Simulation summary

With r²SCAN+DMFT at 600 K, we obtain for tetragonal La<sub>3</sub>V<sub>4</sub>O<sub>12</sub> [P4<sub>2</sub>/mmc] (double counting: following, bands: r2scan, kelvin: 600) a magnetic-ion character at the poorer band edge in DMFT, set to 0 if gapless or if a wide band determines the gap of 0.00 %.
With PBEsol+DMFT at 600 K with a fixed double counting, we obtain for hexagonal TiTa<sub>2</sub>Nb<sub>2</sub>S<sub>8</sub> [P-6m2] (double counting: fixed, bands: pbesol, kelvin: 600) a magnetic-ion character at the poorer band edge in DMFT, set to 0 if gapless or if a wide band determines the gap of 0.00 %.
With PBEsol+DMFT at 600 K with a fixed double counting, we obtain for orthorhombic LaFeSiH [Pnma] a magnetic-ion character at the poorer band edge in DMFT, set to 0 if gapless or if a wide band determines the gap of 0.00 %.
With r²SCAN+DMFT at 600 K with a fixed double counting, we obtain for trigonal Ti<sub>2</sub>WCo<sub>9</sub> [P-3m1] (double counting: fixed, bands: r2scan, kelvin: 600) a magnetic-ion character at the poorer band edge in DMFT, set to 0 if gapless or if a wide band determines the gap of 0.00 %.
With r²SCAN+DMFT at 600 K with a fixed double counting, we obtain for hexagonal MnPtGa [P6<sub>3</sub>/mmc] a magnetic-ion character at the poorer band edge in DMFT, set to 0 if gapless or if a wide band determines the gap of 0.00 % and a mean long-time local moment on manganese in dynamical mean-field theory of 3.64 μB.
Calculations on hexagonal Ho<sub>3</sub>Mn<sub>3</sub>Fe<sub>8</sub>B<sub>4</sub> [P6/mmm] (double counting: fixed, kelvin: 600) with r²SCAN+DMFT at 600 K with a fixed double counting (remark: 4f levels left out) yield a magnetic-ion character at the poorer band edge in DMFT, set to 0 if gapless or if a wide band determines the gap of 0.00 %.
Calculations on tetragonal MnHf<sub>3</sub>N<sub>3</sub> [P4/nmm] (double counting: following, bands: pbesol, kelvin: 600) with PBEsol+DMFT at 600 K yield a magnetic-ion character at the poorer band edge in DMFT, set to 0 if gapless or if a wide band determines the gap of 0.00 %.
With r²SCAN+DMFT at 600 K with a fixed double counting, we obtain for monoclinic MnFeB [C2/m] a magnetic-ion character at the poorer band edge in DMFT, set to 0 if gapless or if a wide band determines the gap of 0.00 %.
With PBEsol+DMFT at 600 K, we obtain for rhombohedral Cu<sub>7</sub>MgRh<sub>6</sub>O<sub>14</sub> [R-3] (double counting: following, bands: pbesol, kelvin: 600) a magnetic-ion character at the poorer band edge in DMFT, set to 0 if gapless or if a wide band determines the gap of 0.00 %.
Calculations on Fe4Al3Si [I4/mmm] (double counting: fixed, bands: r2scan, kelvin: 600) with r²SCAN+DMFT at 600 K with a fixed double counting yield a magnetic-ion character at the poorer band edge in DMFT, set to 0 if gapless or if a wide band determines the gap of 0.00 % and a mean long-time local moment on iron in dynamical mean-field theory of 0.35 μB.
With r²SCAN+DMFT at 600 K with J = 0.2 eV and a fixed double counting, we obtain for trigonal Ti<sub>2</sub>V<sub>2</sub>C<sub>7</sub>S<sub>8</sub> [P3] (j: 0.2, double counting: fixed, bands: r2scan, kelvin: 600) a magnetic-ion character at the poorer band edge in DMFT, set to 0 if gapless or if a wide band determines the gap of 0.00 %.
With PBEsol+DMFT at 600 K, we obtain for monoclinic VB<sub>2</sub>O<sub>4</sub> [Cc] (double counting: following, bands: pbesol, kelvin: 600) a magnetic-ion character at the poorer band edge in DMFT, set to 0 if gapless or if a wide band determines the gap of 78 %.
Calculations on Sc2WMn6 [I41/amd] (double counting: fixed, bands: r2scan, kelvin: 600) with r²SCAN+DMFT at 600 K with a fixed double counting yield a magnetic-ion character at the poorer band edge in DMFT, set to 0 if gapless or if a wide band determines the gap of 0.00 %.
With r²SCAN+DMFT at 600 K with a fixed double counting, we obtain for cubic TaNb<sub>3</sub>Mn<sub>8</sub>AlSn<sub>3</sub> [Pm-3m] (double counting: fixed, bands: r2scan, kelvin: 600) a magnetic-ion character at the poorer band edge in DMFT, set to 0 if gapless or if a wide band determines the gap of 0.00 %.
Calculations on cubic Cr<sub>3</sub>As<sub>7</sub> [Im-3m] (double counting: fixed, bands: pbesol, kelvin: 600) with PBEsol+DMFT at 600 K with a fixed double counting yield a magnetic-ion character at the poorer band edge in DMFT, set to 0 if gapless or if a wide band determines the gap of 0.00 %.
With r²SCAN+DMFT at 600 K with a fixed double counting, we obtain for trigonal HfTa<sub>2</sub>Co<sub>9</sub> [P-3m1] (double counting: fixed, bands: r2scan, kelvin: 600) a magnetic-ion character at the poorer band edge in DMFT, set to 0 if gapless or if a wide band determines the gap of 0.00 %.
With r²SCAN+DMFT at 600 K with a fixed double counting, we obtain for tetragonal SmCr<sub>2</sub>Si<sub>2</sub> [I4/mmm] (double counting: fixed, bands: r2scan, kelvin: 600) (remark: 4f levels left out) a magnetic-ion character at the poorer band edge in DMFT, set to 0 if gapless or if a wide band determines the gap of 0.00 %.
With PBEsol+DMFT at 600 K with U = 6.5 eV, we obtain for bixbyite Ti<sub>2</sub>O<sub>3</sub> (u: 6.5, double counting: following, bands: pbesol, kelvin: 600) a magnetic-ion character at the poorer band edge in DMFT, set to 0 if gapless or if a wide band determines the gap of 91 %.
Calculations on tetragonal TbTiSi [P4/nmm] (double counting: fixed, bands: pbesol, kelvin: 600) with PBEsol+DMFT at 600 K with a fixed double counting (remark: 4f levels left out) yield a magnetic-ion character at the poorer band edge in DMFT, set to 0 if gapless or if a wide band determines the gap of 0.00 %.
Calculations on Mn4Co11Ge5 [R-3m] with r²SCAN+DMFT at 600 K with a fixed double counting yield a magnetic-ion character at the poorer band edge in DMFT, set to 0 if gapless or if a wide band determines the gap of 0.00 %.
With PBEsol+DMFT at 600 K with a fixed double counting, we obtain for rhombohedral Co<sub>4</sub>Ga<sub>3</sub>Ge [R3] a magnetic-ion character at the poorer band edge in DMFT, set to 0 if gapless or if a wide band determines the gap of 0.00 %.
With PBEsol+DMFT at 600 K with a fixed double counting, we obtain for hexagonal Fe<sub>3</sub>PdSb<sub>4</sub> [P6<sub>3</sub>/mmc] (double counting: fixed, kelvin: 600) a magnetic-ion character at the poorer band edge in DMFT, set to 0 if gapless or if a wide band determines the gap of 0.00 %.
With PBEsol+DMFT at 600 K, we obtain for tetragonal Rh<sub>3</sub>V<sub>2</sub>O<sub>10</sub> [P4<sub>2</sub>/mnm] (double counting: following, bands: pbesol, kelvin: 600) a magnetic-ion character at the poorer band edge in DMFT, set to 0 if gapless or if a wide band determines the gap of 0.00 % and a DMFT quasiparticle weight Z of 0.00.
With r²SCAN+DMFT at 600 K with a fixed double counting, we obtain for monoclinic NiTi<sub>7</sub>N<sub>8</sub> [P2<sub>1</sub>/m] (double counting: fixed, bands: r2scan, kelvin: 600) a magnetic-ion character at the poorer band edge in DMFT, set to 0 if gapless or if a wide band determines the gap of 0.00 %.
With PBEsol+DMFT at 600 K with a fixed double counting, we obtain for Co2Pd [P-3m1] (double counting: fixed, kelvin: 600) a magnetic-ion character at the poorer band edge in DMFT, set to 0 if gapless or if a wide band determines the gap of 0.00 %.
With PBEsol+DMFT at 600 K with a fixed double counting, we obtain for tetragonal Li<sub>6</sub>Nb<sub>4</sub>Mn<sub>5</sub>H<sub>30</sub> [I4] a magnetic-ion character at the poorer band edge in DMFT, set to 0 if gapless or if a wide band determines the gap of 0.00 %.
Calculations on cubic La<sub>6</sub>Ni<sub>23</sub> [Fm-3m] (double counting: fixed, bands: r2scan, kelvin: 600) with r²SCAN+DMFT at 600 K with a fixed double counting yield a magnetic-ion character at the poorer band edge in DMFT, set to 0 if gapless or if a wide band determines the gap of 0.00 %.
Calculations on orthorhombic Fe<sub>3</sub>NiP<sub>2</sub> [Pmc2<sub>1</sub>] with r²SCAN+DMFT at 600 K with a fixed double counting yield a magnetic-ion character at the poorer band edge in DMFT, set to 0 if gapless or if a wide band determines the gap of 0.00 % and a mean long-time local moment on iron in dynamical mean-field theory of 0.58 μB.
With r²SCAN+DMFT at 600 K with a fixed double counting, we obtain for hexagonal Ti<sub>2</sub>Nb<sub>7</sub>MoTe<sub>12</sub>S<sub>4</sub> [P-6m2] (double counting: fixed, bands: r2scan, kelvin: 600) a magnetic-ion character at the poorer band edge in DMFT, set to 0 if gapless or if a wide band determines the gap of 0.00 %.
Calculations on V3AsN [Cmcm] with PBEsol+DMFT at 600 K with a fixed double counting yield a magnetic-ion character at the poorer band edge in DMFT, set to 0 if gapless or if a wide band determines the gap of 0.00 %.
With r²SCAN+DMFT at 600 K with a fixed double counting, we obtain for orthorhombic Mn<sub>3</sub>Co<sub>3</sub>Ga<sub>2</sub> [Pmmm] a magnetic-ion character at the poorer band edge in DMFT, set to 0 if gapless or if a wide band determines the gap of 0.00 % and a mean long-time local moment on manganese in dynamical mean-field theory of 3.11 μB.
Calculations on orthorhombic Ag<sub>2</sub>Nb<sub>3</sub>TeS<sub>6</sub> [Amm2] with PBEsol+DMFT at 600 K with a fixed double counting yield a magnetic-ion character at the poorer band edge in DMFT, set to 0 if gapless or if a wide band determines the gap of 0.00 %.